Calculations on a-In$_{0.06}$Ge$_{0.23}$Sb$_{0.22}$Se$_{0.49}$ with r2SCAN+rVV10 (remark: a learned potential made the glass) yield a specific mass of 5.20 g/cm³.

With DFT (r2SCAN), we obtain for orthorhombic Am$_2$Pd$_2$Zn (Immm) a magnitude of m$_s$(Am) with SOC of 6.26 Bohr magnetons and a spin contribution to the total magnetic moment with SOC of 13.92 μB per formula unit.

Calculations on the (010) surface plane of monoclinic MgAu$_2$F$_8$ (P2$_1$/c) (F termination above AuF$_2$ (out of AuF$_3$), F (out of AuF$_3$) and Mg, from the bulk band edges) with DFT (r2SCAN) yield a surface ionization potential (IP) of 8.88 eV.

Calculations on orthorhombic AlPd$_2$Ga (Cmcm) with AM05 yield a formation enthalpy of -0.75 eV/atom.

With HSEsol, we obtain for orthorhombic PtNiGeSi (Pmm2) (at p = 2.5 GPa) (remark: without LO-TO splitting) a highest Γ-point phonon frequency of 421 cm⁻¹.

With hybrid DFT (HSE06), we obtain for rhombohedral Cu$_3$VTe$_3$Se (R3m) a formation enthalpy of -0.42 eV/atom.

With r2SCAN+rVV10, we obtain for tetragonal CsCd$_4$P$_3$ (P4/mmm) a highest phonon frequency ω$_{max}$ of 280 cm⁻¹, an ω$_{LO}$,max at Γ of 277 cm⁻¹, an average phonon wavenumber of 135 cm⁻¹, an equivalent Debye temperature for the first phonon frequency moment of 258 K, a maximum phonon gap width Δω$_{max}$ of 0 cm⁻¹ and a zero-point energy of 25.0 meV atom⁻¹.

Calculations on orthorhombic Mg$_2$InSbN$_4$ (Pmn2$_1$) (at 600 kelvin) with DFT (r2SCAN) yield a phonon frequency at 50% of cumulative κ$_{lat}$ (grain size 100 nm) of 94 cm⁻¹ and a phonon frequency at 90% of cumulative κ$_{lat}$ (grain size 100 nm) of 255 cm⁻¹.

With WC, we obtain for 4H-niobium diselenide (P$\bar{6}$m2) an electronic density of states near the Fermi level (within about 0.4 eV) of 0.741 states/eV per atom.

Calculations on rhombohedral ZrTeHCl (R3m) with rVV10 yield a V/N of 20.4 Å^3/atom.

Calculations on the (100) surface plane of tetragonal Mg$_3$SnSe$_4$ (I$\bar{4}$2m) (12.3 Å thin film) with hybrid DFT (HSE06) yield a calculated band gap of 0.89 eV.

Calculations on Ti5Rh4Pt (P4/mmm) with DFT (r2SCAN) (remark: metallic, and in good metals electrons carry most of the heat) yield a K/μ of 2.99, a v$_l$ of 5.47 km/s, a speed of sound (transverse waves) of 2.63 km/s, a mean sound speed of 2.96 km/s, a θ$_D$ of 358 K and a minimum lattice thermal conductivity κ$_{min}$ of 0.99 W/(m K).

Calculations on monoclinic FeNi$_5$Rh$_4$ (C2/m) with DFT (r2SCAN) yield a plasma frequency of 4.83 eV, a root mean square (RMS) electron velocity on the Fermi surface of 3.56 ×10⁵ m/s, a ρ$_{0λ}$ product of 9.48 ×10⁻¹⁶ Ω m², a plasma frequency along the direction where it is lowest of 4.29 eV, an ω$_p$,max of 5.23 eV and a best-axis ρλ of 8.36 ×10⁻¹⁶ Ω m².

With r2SCAN shifted to the HSE06 gap, we obtain for Sr3Ir2O7 (P2/c) an optical absorption edge at 10 μm⁻¹ (direct transitions only) of 1.48 eV, a direct absorption coefficient at 589 nm of 54 per μm and an ideal solar cell efficiency η (thickness L = 0.5 μm, direct absorption) of 30.7 %.

Calculations on KAgPuS3 (P21/m) with r2SCAN+rVV10 yield an electron effective mass along [101] of 23 mₑ.

Calculations on HoHS (P-6m2) with hybrid DFT (HSE06) (remark: 4f levels left out) yield a calculated min. direct gap of 3.05 eV.

With r2SCAN with spin–orbit coupling, we obtain for orthorhombic CuAlSnS$_4$ (Imma) (remark: The undoped crystal's own electrons and holes change the coefficient by 10 μV/K or more up to 10¹⁸ per cm³ at 600 K and up to 10¹⁹ at 900 K, and the second set's often at heavier doping and lower temperature too. Those values, of which some even have their sign reversed, hang on the gap, and on giving electrons and holes the same relaxation time. r2SCAN usually makes a gap too narrow. HSE06 gives these bands a gap of 1.46 eV) an undoped electrical conductivity over relaxation time at 600 K of 0.0046 ×10¹⁸ per Ω m s and an undoped electrical conductivity over relaxation time at 900 K of 0.12 ×10¹⁸ per Ω m s.

Calculations on monoclinic C$_{10}$H$_{11}$N$_3$O$_3$ (Cc) with r2SCAN+rVV10 yield an average Bader charge of C of 0.32 e, an average Bader charge of H of 0.21 e, an average Bader charge of O of -1.08 e and an average Bader charge of N of -0.76 e.

With r2SCAN with spin–orbit coupling, we obtain for conduction electrons in tetragonal gallium niobate (I$\bar{4}$) a peak τ-scaled power factor σS²/τ at 300 K of 7.1 ×10¹⁰ W/(m K² s), a peak τ-scaled power factor σS²/τ at 600 K of 15 ×10¹⁰ W/(m K² s) and a peak τ-scaled power factor σS²/τ at 900 K of 18 ×10¹⁰ W/(m K² s).

With r2SCAN+U, we obtain for triclinic Rb$_2$CaPu$_3$O$_{12}$ (P$\bar{1}$) an electric field gradient V$_{zz}$ at Rb of -3.30 ×10²¹ V/m², a quadrupole asymmetry parameter for rubidium of 0.70, a Rb quadrupolar coupling magnitude of 10.7 MHz, a highest-frequency Rb NQR line of 5.75 MHz, an electric field gradient V$_{zz}$ at Ca of 3.64 ×10²¹ V/m² and a quadrupole asymmetry parameter for calcium of 0.65.

With vdW-DF-C09, we obtain for CuFeBi (P4/nmm) (+0.8% uniaxial strain along [001]) an electronic density of states near the Fermi level (within about 0.2 eV) of 0.391 states/eV per atom, a DOS spin polarization near E$_F$ of -7.35 % and a largest on-site spin moment of 2.446 Bohr magnetons.

Calculations on monoclinic Ta$_2$PtTe$_7$ (C2/m) with r2SCAN+rVV10 yield an average Bader charge of Pt of -0.61 e, an average Bader charge of Ta of 1.41 e and an average Bader charge of Te of -0.31 e.

Calculations on trigonal MgTiWO$_6$ (P$\bar{3}$1c) with DFT (r2SCAN) yield a C$_{11}$ of 326 GPa, a C$_{12}$ of 142 GPa, a C$_{13}$ of 65.3 GPa, a C$_{33}$ of 170 GPa, a C$_{44}$ of 59.1 GPa and a C$_{15}$ of -3.5 GPa.

With DFT (r2SCAN), we obtain for tetragonal YCo$_2$B$_2$C (I4/mmm) a mean imaginary part of the interband dielectric function from 800 to 2500 nm of 33.